First-principles data

- BiCuTe2 [P3m1, no. 156], temperature: 300: Boltzmann equation in r²SCAN+rVV10 Tr(κL)/3 at 300 K from DFT (r2SCAN) and the Boltzmann transport equation 1.43 W m⁻¹ K⁻¹, minimum over directions of the lattice thermal conductivity κl at 300 K from r2SCAN Boltzmann transport 1.12 W m⁻¹ K⁻¹, ratio of largest to smallest principal lattice thermal conductivity at 300 K from the phonon Boltzmann equation at the r²SCAN level 1.41, ⟨Γ/ω⟩ (phonon BTE, r2SCAN, 300 K) 4.26 %, off-diagonal share of the lattice thermal conductivity at 300 K from r2SCAN Boltzmann transport 5.35 %